crystal & space group & case & method & result \\
\hline
2H-LiNbSe$_{2}$ & - & - & DFT-r2SCAN & electron band mass 0.59 m_0 \\
TaMo2N3 & P-3m1 & +1.5% biaxial strain in the (10-10) plane, other dimensions held & DFT-PBEsol & calculated bandgap 0.00 eV \\
GeP3 & R-3m & - & PBEsol with the coupling to phonons & electronic specific heat coefficient γ 3.15 mJ/(mol K²) \\
lithium tetrafluoroaurate & C2/c & - & DFT-HSE06 & calculated bandgap 5.01 eV \\
ZnBeGe$_{2}$N$_{4}$ & I$\bar{4}$ & - & DFT-HSE06 & calculated minimum direct band gap 3.86 eV \\
RuW$_{2}$MoC$_{4}$ & Pmm2 & - & DFT-r2SCAN & minimum optical phonon frequency ω$_{min}$ at the Γ point (imaginary modes negative) 161.8 cm^-1 \\
spinel zinc gallium oxide & Fd$\bar{3}$m & - & DFT-r2SCAN & calculated bandgap 3.23 eV \\
TlCu$_{2}$Br$_{3}$ & Cmcm & - & r2SCAN+rVV10 & bulk modulus K 25 GPa \\
Ca$_{4}$Mn$_{3}$O$_{9}$ & Imm2 & - & r2SCAN+U & mean atomic volume 11.8 Å^3/atom \\
Li$_{3}$LaSb$_{2}$ & P$\bar{3}$m1 & - & DFT-HSE06 & calculated minimum direct band gap 1.12 eV \\
MgZn(OH)$_{4}$ & P$\bar{3}$m1 & - & rev-vdW-DF2 & magnetization M 0.00 Bohr magnetons per atom \\
BaMnBeAs$_{2}$ & P4/nmm & - & r2SCAN+rVV10 & D$_{calc}$ 5.50 g/cm3; energy relative to competing phases 20 meV/atom; cohesive energy of the solid 4.02 eV atom⁻¹ \\